[r²SCAN] Au3CsGa2 [Pnma, no. 62]: Cs 5p electron count per atom (filled states) = 6.0, occupied Cs 5p band center relative to the Fermi level = -9.66 eV, Au 5d electron count per atom (filled states) = 9.7, occupied Au 5d band center relative to the Fermi level = -4.73 eV, Ga 4s electron count per atom (filled states) = 1.3, occupied Ga 4s band center relative to the Fermi level = -6.75 eV